Simulation summary

Within r²SCAN+SOC, tetragonal SnGe2O4 [P42/mbc, No. 135] is found to have a VB spin splitting of 0.00 meV, a valence-band linear Rashba/Dresselhaus spin-splitting coefficient of 0.00 eV Å, a spin splitting of the conduction band of 0.00 meV and a conduction-band spin-splitting constant α of 0.00 eV Å.

The (01-13) facet of trigonal Ca3Y3Bi2Se4 (calcium yttrium bismuth selenide) [P-3m1, No. 164] was studied in r²SCAN+rVV10, where its E_surf equals 0.7 J/m².

Within r²SCAN, rhombohedral BaZrB2O6 [R-3c, No. 167] is found to have a pressure coefficient of the band gap dE_g/dP of 6.3 meV/GPa, a theoretical change in band gap per unit volumetric strain of -0.55 eV, a theoretical direct-gap volume deformation potential a_V of -0.55 eV and a B of 86.3 GPa.

TaZr3Co4 [Pmmm] was studied in MACE-MPA-0 (machine-learned potential), where its formation enthalpy equals -0.2 eV per atom.

Within r²SCAN, orthorhombic intermetallic TiTaW14 [Cmmm, No. 65] is found to have a 3d-projected local density of states at the Fermi level per eV per titanium atom of 0.36, a 5d-projected local density of states at the Fermi level per eV per tantalum atom of 0.22 and a 5d-projected local density of states at the Fermi level per eV per tungsten atom of 0.26.

cubic intermetallic YMgPdPt [F-43m, No. 216] was studied in r²SCAN, where its σ_abs/V for a small spherical nanoparticle in water at λ = 400–700 nm equals 37 μm²/μm³ and its σ_abs/V for a small spherical nanoparticle in water at λ = 700–1350 nm equals 3.7 μm²/μm³.

rhombohedral Cu3ScS3 (copper scandium sulfide) [R-3, No. 148] (temperature: 300 K) was studied in r²SCAN, where its median mean free path of heat-carrying phonons equals 18 nm, its median speed of heat-carrying phonons equals 2.6 km s⁻¹ and its median heat-carrier lifetime equals 7.1 ps.

Within r²SCAN, CrAu8 [I4/mmm] is found to have a mean Bader effective charge Q_B of Cr of 1.03 e and a mean Bader effective charge Q_B of Au of -0.13 e.